Task: estimate the r2SCAN meta-GGA result for SrLa₂O₄ (Fd3̄m).
Answer: shear modulus 32.5 GPa, Young's modulus 87.6 GPa, lateral contraction ratio ν 0.35, volumetric mass density 5.19 g/cm3, K 94.5 GPa and elastic anisotropy (universal index) 0.39